DFT results

[DFT (r2SCAN)] Mg₂Pt₃Cu₂ (No. 65): electric field gradient (EFG) V_zz at magnesium nuclei = -0.90 ×10²¹ V/m², EFG asymmetry parameter η at the Mg site = 0.93, unsigned quadrupole coupling constant (QCC) of Mg = 4.33 MHz, highest nuclear quadrupole resonance frequency of magnesium = 1.16 MHz, electric field gradient (EFG) V_zz at copper nuclei = -1.84 ×10²¹ V/m², EFG asymmetry parameter η at the Cu site = 0.01
[r2SCAN+rVV10] inverse perovskite La₃InO: electric field gradient (EFG) V_zz at lanthanum nuclei = -10.4 ×10²¹ V/m², EFG asymmetry parameter η at the La site = 0.00, unsigned quadrupole coupling constant (QCC) of La = 51.6 MHz, highest nuclear quadrupole resonance frequency of lanthanum = 11.1 MHz, electric field gradient (EFG) V_zz at indium nuclei = 0.00 ×10²¹ V/m², electric field gradient (EFG) V_zz at oxygen nuclei = 0.00 ×10²¹ V/m²
[DFT (r2SCAN)] orthorhombic calcium zirconium oxide: electric field gradient (EFG) V_zz at calcium nuclei = -2.58 ×10²¹ V/m², EFG asymmetry parameter η at the Ca site = 0.37, unsigned quadrupole coupling constant (QCC) of Ca = 2.54 MHz, highest nuclear quadrupole resonance frequency of calcium = 0.538 MHz, electric field gradient (EFG) V_zz at zirconium nuclei = 2.49 ×10²¹ V/m², EFG asymmetry parameter η at the Zr site = 0.49
[DFT (r2SCAN)] ZrTiCo (No. 74): electric field gradient (EFG) V_zz at zirconium nuclei = 5.66 ×10²¹ V/m², EFG asymmetry parameter η at the Zr site = 0.86, unsigned quadrupole coupling constant (QCC) of Zr = 24.1 MHz, highest nuclear quadrupole resonance frequency of zirconium = 6.52 MHz, electric field gradient (EFG) V_zz at titanium nuclei = 3.55 ×10²¹ V/m², EFG asymmetry parameter η at the Ti site = 0.12
[DFT (r2SCAN)] VAu₃ (No. 123): electric field gradient (EFG) V_zz at vanadium nuclei = -0.85 ×10²¹ V/m², EFG asymmetry parameter η at the V site = 0.00, unsigned quadrupole coupling constant (QCC) of V = 1.07 MHz, highest nuclear quadrupole resonance frequency of vanadium = 0.228 MHz
[r2SCAN+U] Sm₂Cu(SO₄)₂(TeO₃)₂ (No. 2): electric field gradient (EFG) V_zz at sulfur nuclei = 1.99 ×10²¹ V/m², EFG asymmetry parameter η at the S site = 0.94, unsigned quadrupole coupling constant (QCC) of S = 3.34 MHz, highest nuclear quadrupole resonance frequency of sulfur = 1.90 MHz
[DFT (r2SCAN)] CaMg₂Cu₃ (No. 194): electric field gradient (EFG) V_zz at calcium nuclei = -0.43 ×10²¹ V/m², EFG asymmetry parameter η at the Ca site = 0.00, unsigned quadrupole coupling constant (QCC) of Ca = 0.422 MHz, highest nuclear quadrupole resonance frequency of calcium = 0.091 MHz, electric field gradient (EFG) V_zz at magnesium nuclei = 1.03 ×10²¹ V/m², EFG asymmetry parameter η at the Mg site = 0.00
[r2SCAN+rVV10] Na₂RaAs₄ (No. 15): electric field gradient (EFG) V_zz at sodium nuclei = -0.44 ×10²¹ V/m², EFG asymmetry parameter η at the Na site = 0.93, unsigned quadrupole coupling constant (QCC) of Na = 1.11 MHz, highest nuclear quadrupole resonance frequency of sodium = 0.630 MHz, electric field gradient (EFG) V_zz at radium nuclei = 24.0 ×10²¹ V/m², EFG asymmetry parameter η at the Ra site = 0.85
[r2SCAN+rVV10] Sc5SbTe4 (I4/m): electric field gradient (EFG) V_zz at antimony nuclei = 3.84 ×10²¹ V/m², EFG asymmetry parameter η at the Sb site = 0.00, unsigned quadrupole coupling constant (QCC) of Sb = 50.4 MHz, highest nuclear quadrupole resonance frequency of antimony = 15.1 MHz, electric field gradient (EFG) V_zz at tellurium nuclei = 0.97 ×10²¹ V/m², EFG asymmetry parameter η at the Te site = 0.38
[DFT (r2SCAN)] Rh2Ga (I4/mmm): electric field gradient (EFG) V_zz at rhodium nuclei = 0.50 ×10²¹ V/m², EFG asymmetry parameter η at the Rh site = 0.00, electric field gradient (EFG) V_zz at gallium nuclei = -2.16 ×10²¹ V/m², EFG asymmetry parameter η at the Ga site = 0.00, unsigned quadrupole coupling constant (QCC) of Ga = 8.95 MHz, highest nuclear quadrupole resonance frequency of gallium = 4.47 MHz
[r2SCAN+U] MnFe₃Sn₂(PO₄)₆ (No. 146): electric field gradient (EFG) V_zz at manganese nuclei = 6.20 ×10²¹ V/m², EFG asymmetry parameter η at the Mn site = 0.00, unsigned quadrupole coupling constant (QCC) of Mn = 49.5 MHz, highest nuclear quadrupole resonance frequency of manganese = 14.9 MHz
[DFT (r2SCAN)] DyAsS (No. 62): electric field gradient (EFG) V_zz at arsenic nuclei = -30.3 ×10²¹ V/m², EFG asymmetry parameter η at the As site = 0.19, unsigned quadrupole coupling constant (QCC) of As = 228 MHz, highest nuclear quadrupole resonance frequency of arsenic = 115 MHz, electric field gradient (EFG) V_zz at sulfur nuclei = -2.61 ×10²¹ V/m², EFG asymmetry parameter η at the S site = 0.14
[r2SCAN+rVV10] Cs₃La₂PuSe₆ (No. 12): electric field gradient (EFG) V_zz at lanthanum nuclei = 5.07 ×10²¹ V/m², EFG asymmetry parameter η at the La site = 0.01, unsigned quadrupole coupling constant (QCC) of La = 25.2 MHz, highest nuclear quadrupole resonance frequency of lanthanum = 5.41 MHz
[DFT (r2SCAN)] SrCd₃O₄ (No. 65): electric field gradient (EFG) V_zz at strontium nuclei = 1.90 ×10²¹ V/m², EFG asymmetry parameter η at the Sr site = 0.96, unsigned quadrupole coupling constant (QCC) of Sr = 14.0 MHz, highest nuclear quadrupole resonance frequency of strontium = 2.15 MHz
[DFT (r2SCAN)] SrNiIn₂ (No. 63): electric field gradient (EFG) V_zz at strontium nuclei = 1.16 ×10²¹ V/m², EFG asymmetry parameter η at the Sr site = 0.39, unsigned quadrupole coupling constant (QCC) of Sr = 8.59 MHz, highest nuclear quadrupole resonance frequency of strontium = 1.41 MHz, electric field gradient (EFG) V_zz at nickel nuclei = -0.62 ×10²¹ V/m², EFG asymmetry parameter η at the Ni site = 0.52
[DFT (r2SCAN)] Zr₄GaC₂Bi (No. 187): electric field gradient (EFG) V_zz at gallium nuclei = -18.1 ×10²¹ V/m², EFG asymmetry parameter η at the Ga site = 0.00, unsigned quadrupole coupling constant (QCC) of Ga = 74.8 MHz, highest nuclear quadrupole resonance frequency of gallium = 37.4 MHz, electric field gradient (EFG) V_zz at carbon nuclei = 0.16 ×10²¹ V/m², EFG asymmetry parameter η at the C site = 0.00